Calculated properties

| Crystal | Space group | Theory | Cell volume V (Z = 1) [Å³] | Volume per atom [Å³] |
|---|---|---|---|---|
| Li₃PrSb₂ | P3̄m1 | r2SCAN | 136.1 | 22.69 |